DFT results

## CaCuO2 [No. 123]
r2SCAN+U, by a search for non-collinear orders results
net magnetic moment (non-collinear calculation): 0.00 μB per formula unit

## Mn3GaN [No. 221]
r2SCAN, by a search for non-collinear orders results
net magnetic moment (non-collinear calculation): 0.00 μB per formula unit

## AgFeF5 [No. 15]
r2SCAN+U, by a search for non-collinear orders results
net magnetic moment (non-collinear calculation): 0.00 μB per formula unit